{"formula": "melt-quenched amorphous Si33.33O66.67", "case": "Au_i", "xc": "HSE06", "remark": "this method failed its lab check; a learned potential made the glass; HSE06 spreads holes too much in silica", "standard deviation over sites of the +1/0 transition level above the valence band edge [eV]": 0.31, "standard deviation over sites of the 0/-1 transition level above the valence band edge [eV]": 0.48, "standard deviation over sites of the +1/-1 transition level above the valence band edge [eV]": 0.14}